Calculations on LiCu2O3 [I-4m2] with r2SCAN meta-GGA yield a magnetic moment per formula unit of 0.00 μB.
Calculations on RbCuCrTe$_2$Se [#11] with r2SCAN+rVV10 yield a magnetic moment per formula unit of 2.55 μB.
With DFT (PBEsol), we obtain for FeCo2Pt3 [Cm] (remark: another spin order may be lower) a magnetic moment per formula unit of 7.27 μB.
With DFT (PBEsol), we obtain for L12 Pd$_3$Fe a magnetic moment per formula unit of 4.31 μB.